Computed values

TaNb2CN2 (Amm2) was studied in AM05, where its volume of the unit cell equals 130.8 Å³ and its number of formula units Z equals 2.
Within PET-OMat-S (machine-learned potential), Pb3SnS4 (No. 123) is found to have a volume of the unit cell of 212.3 Å³, a number of formula units Z of 1 and a volume per atom of 26.54 Å³.
Zr3Nb4In (No. 123) was studied in r2SCAN+rVV10, where its volume of the unit cell equals 161.0 Å³ and its number of formula units Z equals 1.
K3WAsSe3 (No. 62) was studied in r²SCAN, where its volume of the unit cell equals 1032 Å³ and its number of formula units Z equals 4.
Within AM05, 2H-YCuO2 (P63/mmc) is found to have a volume of the unit cell (8 atoms) of 121.9 Å³.
AlB3N2As2 (No. 35) was studied in r2SCAN+SOC, where its volume of the unit cell (16 atoms) equals 171.2 Å³ and its volume per atom equals 10.70 Å³.
Within GFN1-xTB (tight binding), SiGe (No. 156) is found to have a volume of the unit cell of 185.4 Å³ and a number of formula units Z of 4.
Within PBEsol, Pb2CdSeTe2 (No. 12) is found to have a volume of the unit cell (Z = 4) of 712.2 Å³ and a volume per atom of 29.67 Å³.
Within PBEsol, Sc2PdZn (P4/mmm) is found to have a volume of the unit cell of 70.72 Å³ and a number of formula units Z of 1.
HfSnO4 (No. 65) was studied in PBE, where its volume of the unit cell (12 atoms) equals 152.2 Å³.
Within optB88-vdW, Sc4CS2 (No. 65) is found to have a volume of the unit cell of 258.0 Å³, a number of formula units Z of 2 and a volume per atom of 18.43 Å³.
Zr3In (Pmmm) was studied in HSE06, where its volume of the unit cell (Z = 1) equals 90.39 Å³ and its volume per atom equals 22.60 Å³.
Within PBEsol, Ga2Al5P4Bi3 (No. 160) is found to have a volume of the unit cell (hexagonal axes) of 1040 Å³, a number of formula units Z of 3 and a volume per atom of 24.75 Å³.
GeSi3 (No. 156) was studied in PBEsol, where its volume of the unit cell equals 82.93 Å³ and its number of atoms in the cell equals 4.
TbNiGe (No. 109) was studied in r²SCAN, where its volume of the unit cell equals 225.5 Å³ and its number of atoms in the cell equals 12.
Rb2NaLi4SbTe2 (No. 139) was studied in HSE06+D3, where its volume of the unit cell equals 494.2 Å³, its number of formula units Z equals 2 and its volume per atom equals 24.71 Å³.